DFT results

## BaMo0.75W0.25O4 (I41/a), random alloy
DFT-r2SCAN results
heat of mixing: 0.1 meV per atom
mixing enthalpy interaction parameter: 0.002 eV per shared site
volumetric mass density: 5.27 g/cm3
deviation from Vegard's law, (V − V_Vegard)/V_Vegard: 0.0 %

## ScInSi2O7 (No. 12), configurationally random alloy
DFT-r2SCAN results
heat of mixing: 2.1 meV per atom
mixing enthalpy interaction parameter: 0.046 eV per shared site
volumetric mass density: 4.21 g/cm3
deviation from Vegard's law, (V − V_Vegard)/V_Vegard: 0.1 %

## ZrS0.333Se2.667 (No. 11), configurationally random alloy
r²SCAN+rVV10 results
heat of mixing: 5.3 meV per atom
mixing enthalpy interaction parameter: 0.071 eV per shared site
volumetric mass density: 5.45 g/cm3
deviation from Vegard's law, (V − V_Vegard)/V_Vegard: 0.4 %

## Sb2S0.75Se2.25 (No. 62), configurationally random alloy
r²SCAN+rVV10 results
heat of mixing: 4.1 meV per atom
mixing enthalpy interaction parameter: 0.036 eV per shared site
volumetric mass density: 5.45 g/cm3
deviation from Vegard's law, (V − V_Vegard)/V_Vegard: 0.4 %

## Cd0.5Zn0.5Te (No. 186), configurationally random alloy
r²SCAN+rVV10 results
heat of mixing: 10.1 meV per atom
mixing enthalpy interaction parameter: 0.081 eV per shared site
volumetric mass density: 5.76 g/cm3
deviation from Vegard's law, (V − V_Vegard)/V_Vegard: -0.2 %

## V0.75W0.25 (No. 229), configurationally random alloy
DFT-r2SCAN results
heat of mixing: -38.3 meV per atom
mixing enthalpy interaction parameter: -0.204 eV per shared site
volumetric mass density: 10.04 g/cm3
deviation from Vegard's law, (V − V_Vegard)/V_Vegard: 0.2 %